Calculations on C<sub>12</sub>H<sub>4</sub>CoS<sub>12</sub> [#2] with r2SCAN+rVV10 yield an atomic volume of 14.9 Å³/atom.

Calculations on In<sub>2</sub>ZnSeS<sub>3</sub> [#1] with r2SCAN+rVV10 and r2SCAN (remark: signs depend on the cell's orientation) yield a piezoelectric strain constant d31 of -2.5 pC/N, a piezoelectric strain constant d32 of 2.1 pC/N, a piezoelectric strain constant d33 of 0.3 pC/N, a piezoelectric strain constant d34 of -0.4 pC/N, a piezoelectric strain constant d35 of -1.0 pC/N and a piezoelectric strain constant d36 of 9.3 pC/N.

With r2SCAN, we obtain for ZnP<sub>3</sub>O<sub>9</sub> [#9] an atomic volume of 12.4 Å³/atom.

Calculations on Cu<sub>2</sub>Gd<sub>2</sub>S<sub>5</sub> [#84] with HSEsol yield a density of states within about 0.4 eV of the Fermi energy of 0.171 states/eV per atom, a spin polarization near the Fermi level of 8.30 % and a maximum site-projected spin moment of 7.003 μB.

Calculations on Al<sub>4</sub>CdAs<sub>4</sub>S [#1] with r2SCAN yield an E<sub>form</sub> of -0.65 eV/atom.

With r2SCAN+rVV10, we obtain for Ac<sub>2</sub>YLi<sub>3</sub>Se<sub>6</sub> [#12] a calculated lowest direct bandgap of 2.15 eV and a bandgap calculated with spin–orbit coupling (SOC) of 2.01 eV.

Calculations on Ca vacancy in Ba2CaC6O6N6 [R-3] with HSE06 (remark: further charges may be stable) yield a charge-state transition level (2-/-) referenced to the VBM of 0.74 eV and a charge-state transition level (2-/-) under the CBM of 5.29 eV.

Calculations on AlCu<sub>2</sub>Ni<sub>6</sub> [#136] with r2SCAN yield a density of states at the Fermi level of 0.84 per eV per atom.

Calculations on Pb<sub>7</sub>Se<sub>3</sub>Te<sub>4</sub> [#166] (+0.8% strain applied along the [0001] axis) with r2SCAN yield an atomic volume of 32.6 Å³/atom.

Calculations on IrNi<sub>3</sub>Ca<sub>2</sub>Sb<sub>4</sub> [#115] with r2SCAN yield a bandgap calculated with spin–orbit coupling (SOC) of 0.00 eV.

Calculations on SnPd<sub>6</sub>La [#123] with r2SCAN yield a 5s orbital population per Sn atom (occupied states) of 1.4, an E<sub>F</sub>-referenced center of mass of the occupied Sn 5s partial DOS of -7.77 eV, a 5p orbital population per Sn atom (occupied states) of 2.3 and an E<sub>F</sub>-referenced center of mass of the occupied Sn 5p partial DOS of -4.51 eV.

Calculations on ordered LaSb<sub>0.5</sub>As<sub>0.25</sub>P<sub>0.25</sub> [#10] with r2SCAN+rVV10 yield an elastic constant C<sub>44</sub> of 53.9 GPa, an elastic constant C<sub>55</sub> of 53.7 GPa, an elastic constant C<sub>66</sub> of 38.4 GPa, an elastic constant C<sub>15</sub> of -18.0 GPa, an elastic constant C<sub>25</sub> of 18.1 GPa and an elastic constant C<sub>35</sub> of 0.1 GPa.